1. AgMgGaTe3 (silver magnesium gallium telluride) (Cm): DFT-r2SCAN total magnetic moment 0.00 μB per formula unit
2. FeSi (iron silicide) (P4/mmm): DFT-r2SCAN (remark: the magnetic order is undecided) total magnetic moment 0.00 μB per formula unit